DFT results

tetragonal LaCu2Sb2 [#129] was studied in r²SCAN+rVV10, where its unit cell volume (10 atoms) equals 216.4 Å³.
tetragonal neodymium tetraboride (NdB4) [#127] was studied in SCAN, where its unit cell volume equals 213.6 Å³, its number of atoms in the cell equals 20 and its volume per atom equals 10.68 Å³.
Within r²SCAN, tetragonal Ta7Ni [#139] is found to have a unit cell volume (Z = 2) of 274.7 Å³ and a volume per atom of 17.17 Å³.
Within r²SCAN+U+rVV10, monoclinic Pb2MnBr6 [#12] is found to have a unit cell volume (Z = 2) of 536.6 Å³ and a volume per atom of 29.81 Å³.